Simulation summary

compound	symmetry	functional	remark	result
Fe6Ni2PdPt3	P4/mmm	SevenNet-0 (machine-learned potential)	-	GH 49.71 GPa; Hill-averaged Young's modulus 136.7 GPa; C11 256.0 GPa; C12 114.1 GPa; C13 171.6 GPa; C33 225.5 GPa
RhTeBr	C2/m	PET-OMat-S+D3(BJ) (machine-learned potential)	-	GH 21.03 GPa; Hill-averaged Young's modulus 53.79 GPa; Hill-averaged Poisson ratio 0.279
ordered Hf0.5Zr0.5Ti4Mn	P-1	PET-OMat-S (machine-learned potential)	-	GH 53.29 GPa; Hill-averaged Young's modulus 138.9 GPa; Γ-point frequency of the computational cell's topmost phonon branch 277.8 cm^-1; mixing energy relative to ZrTi4Mn and HfTi4Mn in the C2/m structure -0.091 meV per atom; Hill-averaged Poisson ratio 0.303; speed of sound (longitudinal, polycrystalline) 5.477 km/s
RhSnTe	P21/c	PET-OMAD-S+D3(BJ) (machine-learned potential)	-	GH 54.34 GPa; Hill-averaged Young's modulus 140.1 GPa; Hill-averaged Poisson ratio 0.289; speed of sound (longitudinal, polycrystalline) 4.490 km/s; S-wave velocity of the polycrystalline material 2.446 km/s; ΘD (elastic) 293.1 K
Fe7Si	I4/mmm	PET-OMat-S (machine-learned potential)	-	GH 82.91 GPa; Hill-averaged Young's modulus 211.3 GPa; C11 289.1 GPa; C12 47.61 GPa; C13 126.7 GPa; C33 223.6 GPa
Rh2RuTa	P4/mmm	MACE-MPA-0 (machine-learned potential)	-	GH 146.7 GPa; Hill-averaged Young's modulus 375.5 GPa; C11 424.9 GPa; C12 229.0 GPa; C13 201.9 GPa; C33 442.2 GPa
Sr4Se3	R-3m	PET-OMat-S (machine-learned potential)	-	GH 14.34 GPa; Hill-averaged Young's modulus 36.31 GPa; Hill-averaged Poisson ratio 0.267; speed of sound (longitudinal, polycrystalline) 3.379 km/s; S-wave velocity of the polycrystalline material 1.907 km/s; ΘD (elastic) 192.4 K
InSn2	I4/mmm	MACE-MPA-0 (machine-learned potential)	doubtful: it relaxed to a cell whose proportions differ from the given one's by over 8%	GH 5.76 GPa; Hill-averaged Young's modulus 16.47 GPa; C11 53.27 GPa; C12 26.86 GPa; C13 37.64 GPa; C33 41.37 GPa